Computed values

crystal  method  result
TaP(101)/B4C(010) interface  r²SCAN+rVV10  shortest distance across the interface 1.82 angstrom; interfacial dipole shift 0.42 eV
TbHg(110)/Sr3P2O8(01-12) interface, lattice match 2  r²SCAN+rVV10  shortest distance across the interface 2.26 angstrom; interfacial dipole shift 1.70 eV
Ti3Al(0001)/Bi2Te2Se(0001) interface  r²SCAN+rVV10  shortest distance across the interface 2.67 angstrom; interfacial dipole shift 0.0366 eV
C2/m Nb2Se(001) on Cmcm Al2TiO5(011)  r²SCAN+rVV10  shortest distance across the interface 2.23 angstrom; interfacial dipole shift 0.06 eV
NbP(001)/Zn3Mo2O9(001) interface  r²SCAN+rVV10  shortest distance across the interface 1.97 angstrom
TmAu(100)/BiCuS2(100) interface  r²SCAN+rVV10  shortest distance across the interface 2.53 angstrom; interfacial dipole shift -0.775 eV
Ta2B(101)/NbAs(001) interface, lattice match 3  r²SCAN+rVV10  shortest distance across the interface 2.19 angstrom
Pm-3m ScRh3(110) on P-3m1 Cs2PtC2(10-10)  r²SCAN+rVV10  shortest distance across the interface 2.54 angstrom; interfacial dipole shift 3.15 eV
SiO2(100) (P41212)/SrGd2O4(001) interface  r²SCAN+rVV10  shortest distance across the interface 1.63 angstrom
Al(110)/TlBr(110) interface, lattice match 3  r²SCAN+rVV10  shortest distance across the interface 2.63 angstrom; interfacial dipole shift 0.173 eV
V2MoO8(010)/GaAs(110) interface  r²SCAN+rVV10  shortest distance across the interface 1.82 angstrom
Fe(110)/TlBiTe2(0001) interface  r²SCAN+rVV10  shortest distance across the interface 2.48 angstrom; interfacial dipole shift 1.81 eV
Cu(100)/ferroelectric orthorhombic ZrO2(110) interface, lattice match 3  r²SCAN+rVV10  shortest distance across the interface 1.96 angstrom; interfacial dipole shift 1.27 eV
HfO2(010) (Pbca)/Sr2B2O5(101) interface  r²SCAN+rVV10  shortest distance across the interface 1.50 angstrom
TaB2(10-12)/Sr3GeO(010) interface  r²SCAN+rVV10  shortest distance across the interface 1.96 angstrom; interfacial dipole shift 2.14 eV
WN(10-10)/LaVO4(011) interface  r²SCAN+rVV10  shortest distance across the interface 2.01 angstrom; interfacial dipole shift 0.72 eV
WC(11-20)/Pd3P2S8(0001) interface  r²SCAN+rVV10  shortest distance across the interface 1.74 angstrom; interfacial dipole shift -0.892 eV
NbP(101)/CaIn2P2(0001) interface, lattice match 2  r²SCAN+rVV10  shortest distance across the interface 2.54 angstrom; interfacial dipole shift -0.118 eV
R-3c Ti2O3(0001) on Fm-3m SnTe(111)  r²SCAN+rVV10  shortest distance across the interface 2.78 angstrom
Ag(111)/ZnWO4(010) interface  r²SCAN+rVV10  shortest distance across the interface 2.47 angstrom; interfacial dipole shift 0.170 eV
MgPSe3(0001)/cubic C(111) interface  r²SCAN+rVV10  shortest distance across the interface 1.92 angstrom
Mo5Ge3(101)/ZnF2(101) interface  r²SCAN+rVV10  shortest distance across the interface 2.19 angstrom; interfacial dipole shift -0.517 eV
NbAs(001)/Pt(111) interface  r²SCAN+rVV10  shortest distance across the interface 2.58 angstrom
Fddd BaAu2P4(001) on F-43m ZnS(110)  r²SCAN+rVV10  shortest distance across the interface 2.21 angstrom